Simulation summary

We ran LDA on ordered Ga$_{0.5}$In$_{0.5}$N [I$\bar{4}$2d] and found that its hole effective mass (harmonic mean over directions) is 0.230 m_0.
We ran PBEsol on LiPN$_2$ [I$\bar{4}$2d] (under 5 GPa) and found that its hole effective mass (harmonic mean over directions) is 1.214 m_0.